Computed values

Ag3HfCl7 in Cm by GGA-PBEsol -> d_avg (Cl site to first-shell neighbours) 2.417 Å